Q: What does GGA-PBEsol give for Ac4Se3SCl4 [P-43m, cubic]?
A: The static εr is 12.7.

Task: estimate the r²SCAN result for AgScSiSe4 [I-4, tetragonal].
Answer: static εr 9.2

Q: What does r2SCAN and r2SCAN+rVV10 give for ordered W0.875Mo0.125Se2 [P-6m2, hexagonal]?
A: The static εr is 12.0.

Q: What does r2SCAN+U and HSE06 give for Ca3MgFe2(CO3)6 [P-1, triclinic]?
A: The static εr is 7.9.

Task: estimate the r²SCAN result for Sb5O6(PO4) [P212121, orthorhombic].
Answer: static εr 20.9

Q: What does r²SCAN give for YInGaAlN4 [Pm, monoclinic]?
A: The static εr is 11.6.

Task: estimate the r²SCAN result for CsNa3P4O12·4H2O [Imm2, orthorhombic].
Answer: static εr 5.3

Task: estimate the GGA-PBEsol result for K2YSbTe4 [P2/m, monoclinic].
Answer: static εr 22.5

Task: estimate the r2SCAN and r2SCAN+rVV10 result for AgGaTeSe [Cc].
Answer: static εr 11.4

Task: estimate the r2SCAN and r2SCAN+rVV10 result for Rb3PbCl5 [Pnma, orthorhombic].
Answer: static εr 8.4

Task: estimate the r²SCAN result for Cs2CaCd2S4 [C2/m, monoclinic] (uniaxially strained by +1.2% along [100]).
Answer: static εr 11.3

Q: What does r2SCAN+rVV10 and PBEsol+U give for Zn2MnTe3 [Cc, monoclinic]?
A: The static εr is 10.6.

Task: estimate the GGA-PBEsol result for Cs2CaCd2Te4 [C2/m, monoclinic].
Answer: static εr 11.3

Q: What does r²SCAN give for ordered AgIn0.5Ga0.5O2 [P-3m1, trigonal]?
A: The static εr is 10.0.

Q: What does r²SCAN give for Ca2LaTaN4 [Pmn21, orthorhombic]?
A: The static εr is 13.0.

Q: What does GGA-PBEsol give for NaAgMgSnS4 [I-4, tetragonal] (remark: doubtful)?
A: The static εr is 7.9.